{"formula": "LiC", "sg": "Immm", "xc": "MS1", "unit cell volume (8 atoms) [Å³]": 91.92}
{"formula": "Bi3Te4", "sg": "P-3m1", "xc": "optB86b-vdW", "unit cell volume [Å³]": 1457, "number of formula units Z": 6, "volume per atom [Å³]": 34.69}
{"formula": "TaNi2", "sg": "Cmmm", "xc": "GGA-PBEsol", "unit cell volume (Z = 4) [Å³]": 152.4}
{"formula": "Cu3Au3Ag2In6Sn2", "sg": "Fmm2", "xc": "r²SCAN", "unit cell volume (64 atoms) [Å³]": 1278, "volume per atom [Å³]": 19.97}